First-principles data

Compound  Space group  Functional  Remark  Result
ScAlPAs  Cm, monoclinic  r2SCAN meta-GGA  -  unit cell volume (16 atoms) 389.3 Å³
CrCo₄  I4/m, tetragonal  DFT (PBEsol)  doubtful  unit cell volume 103.1 Å³; number of atoms in the cell 10
InAl₂B₂Sb₄As  Imm2, orthorhombic  r2SCAN meta-GGA  -  unit cell volume (Z = 2) 485.9 Å³; volume per atom 24.30 Å³
CdSiSb2  I-42d  r²SCAN+rVV10  -  unit cell volume 478.4 Å³; number of atoms in the cell 16
LiTi₂C  Cm, monoclinic  DFT (PBEsol)  -  unit cell volume 119.2 Å³; number of atoms in the cell 8; volume per atom 14.90 Å³
ordered In₀.₂₅Ga₀.₇₅  I4/mmm, tetragonal  PET-OMat-S (machine-learned potential)  -  unit cell volume 171.9 Å³; number of atoms in the cell 8
LaLuY₂O₆  Pm, monoclinic  r2SCAN meta-GGA  -  unit cell volume (Z = 1) 140.5 Å³; volume per atom 14.05 Å³
Hf₂SiGeO₈  Imm2, orthorhombic  SevenNet-0+D3(BJ) (machine-learned potential)  -  unit cell volume 255.3 Å³; number of formula units Z 2
NSe₂  Im3̄, cubic  BEEF-vdW  -  unit cell volume (36 atoms) 998.3 Å³
Au₂ZnGeS₄  I4̄2m, tetragonal  DFT (PBEsol)  -  unit cell volume (16 atoms) 331.7 Å³
SnSiS₂Se₂  P1, triclinic  MACE-MPA-0 (machine-learned potential)  -  unit cell volume (12 atoms) 338.9 Å³; volume per atom 28.24 Å³
hexagonal InGaO₃  -  DFT (PBEsol)  -  unit cell volume 115.5 Å³; number of formula units Z 2
Mg2CdBi2  P-3m1  r2SCAN meta-GGA  -  unit cell volume 144.1 Å³; number of atoms in the cell 5
Ag5Cu  Amm2  HSE06 hybrid DFT  -  unit cell volume (12 atoms) 203.2 Å³
Rb₃Ta₂AsS₁₁  Cc, monoclinic  vdW-DF2  -  unit cell volume 1948 Å³; number of atoms in the cell 68
lead fluoride  Fm3̄m, cubic  DFT (PBE)  -  unit cell volume (12 atoms) 215.5 Å³; volume per atom 17.96 Å³